Q: What does rigid-ion Morse (force field) give for AlO4ScZn in R3m?
A: The lowest ω_opt(Γ) (< 0 if imaginary) is 129.9 cm⁻¹.

Q: What does DFT (r2SCAN) give for AuCa2Pd in Fm-3m (+1% equibiaxial strain in (110))?
A: The lowest ω_opt(Γ) (< 0 if imaginary) is 47.94 cm⁻¹.

Task: estimate the PET-OMAD-S (machine-learned potential) result for GePt2SnTi2 in R3m.
Answer: lowest ω_opt(Γ) (< 0 if imaginary) 73.48 cm⁻¹

Q: What does PET-OMat-S (machine-learned potential) give for In5AlN3P3 in P3m1 (+5.4% shear strain between [0001] and [1-100])?
A: The lowest ω_opt(Γ) (< 0 if imaginary) is 22.82 cm⁻¹.

Task: estimate the DFT-PBEsol result for F6LiRb2Sc in Fm-3m (with the lattice vectors of Rb2LiGaF6).
Answer: lowest ω_opt(Γ) (< 0 if imaginary) 106.4 cm⁻¹, relative permittivity ε_r (electronic contribution, averaged over directions) 2.399, zero-frequency electronic refractive index (directional average) 1.549 and Δn (n_e − n_o) 0.000

Q: What does DFT (r2SCAN) give for As3Ba in C2/m?
A: The lowest ω_opt(Γ) (< 0 if imaginary) is 42.82 cm⁻¹.

Q: What does PET-MAD-S 1.6 (machine-learned potential) give for Sn4SiGe3 in Pmm2 (+4.5% shear strain between [001] and [100])?
A: The lowest ω_opt(Γ) (< 0 if imaginary) is 39.21 cm⁻¹.

Q: What does DFT-PBEsol give for CdSe4Zn3 in P-4m2 (-0.75% equibiaxial strain in (110))?
A: The lowest ω_opt(Γ) (< 0 if imaginary) is 43.05 cm⁻¹.

Q: What does DFT-PBEsol give for AuPdSn in F-43m?
A: The lowest ω_opt(Γ) (< 0 if imaginary) is 112.8 cm⁻¹.

Q: What does DFT (r2SCAN) give for Mo6B3C in Amm2?
A: The lowest ω_opt(Γ) (< 0 if imaginary) is 125.0 cm⁻¹.

Task: estimate the DFT-PBEsol result for NNbO2Sr in I4cm (-0.5% [110] uniaxial strain).
Answer: lowest ω_opt(Γ) (< 0 if imaginary) 94.02 cm⁻¹

Task: estimate the rVV10 result for BiMoSb in I4/mmm.
Answer: lowest ω_opt(Γ) (< 0 if imaginary) 10.10 cm⁻¹

Q: What does rev-vdW-DF2 give for GeLi2PbSe4 in I-42m?
A: The lowest ω_opt(Γ) (< 0 if imaginary) is 15.87 cm⁻¹.

Q: What does DFT-PBEsol give for N3Ti2Y in I4/mmm (at p = 6 GPa)?
A: The lowest ω_opt(Γ) (< 0 if imaginary) is 197.4 cm⁻¹.

Q: What does DFT (LDA) give for dipotassium diselenide in P63/mmc?
A: The lowest ω_opt(Γ) (< 0 if imaginary) is 44.65 cm⁻¹.

Task: estimate the rVV10 result for nitrogen in P63/mmc (at p = 0.5 GPa).
Answer: lowest ω_opt(Γ) (< 0 if imaginary) -67.17 cm⁻¹

Experimentally, unstrained B (phase not stated) has a thermal conductivity of 27 W/(m K) (crystalline). Experimentally, unstrained B (rhombohedral, R-3m) has a thermal conductivity of 27 W/(m K) (298 K). Experimentally, unstrained B (β, R-3m) has a thermal conductivity of 0.27 W/(cm K) (single crystal, 290 K, averaged over crystal directions).
Q: What does DFT (r2SCAN) give for α-rhombohedral boron (+1.5% [11-20] uniaxial strain)?
A: The lowest ω_opt(Γ) (< 0 if imaginary) is 486.0 cm⁻¹, the lattice thermal conductivity at 300 K, averaged over x, y and z is 113.5 W/m-K, the lattice thermal conductivity κ_⊥ (normal to c) at 300 K is 85.59 W/m-K, the phonon thermal conductivity along the c-axis at 300 K is 169.4 W/m-K and the κ_l,avg (300 K, no isotope scattering) is 132.2 W/m-K.

Q: What does DFT (r2SCAN) give for AuCs3SSe in R3c?
A: The lowest ω_opt(Γ) (< 0 if imaginary) is 37.79 cm⁻¹, the relative permittivity ε_r (electronic contribution, averaged over directions) is 3.473, the zero-frequency electronic refractive index (directional average) is 1.863 and the Δn (n_e − n_o) is 0.245.

Q: What does DFT (r2SCAN) give for Pd2W in Immm?
A: The lowest ω_opt(Γ) (< 0 if imaginary) is 116.0 cm⁻¹.

Q: What does SevenNet-l3i5 (machine-learned potential) give for Ba2O8Sn3 in C2/m (+1.5% equibiaxial strain in (001))?
A: The lowest ω_opt(Γ) (< 0 if imaginary) is 91.09 cm⁻¹.

Task: estimate the DFT (r2SCAN) result for Al2N5Sb3 in I-4m2.
Answer: lowest ω_opt(Γ) (< 0 if imaginary) -38.93 cm⁻¹

Task: estimate the PET-OMAD-S (machine-learned potential) result for AgTaZr in P4/nmm.
Answer: lowest ω_opt(Γ) (< 0 if imaginary) 78.74 cm⁻¹

Task: estimate the hybrid DFT (HSE06) result for GeTaTi in I4/mmm.
Answer: lowest ω_opt(Γ) (< 0 if imaginary) 76.75 cm⁻¹

Q: What does DFT-PBEsol give for iron diboride in P6/mmm?
A: The lowest ω_opt(Γ) (< 0 if imaginary) is 301.5 cm⁻¹.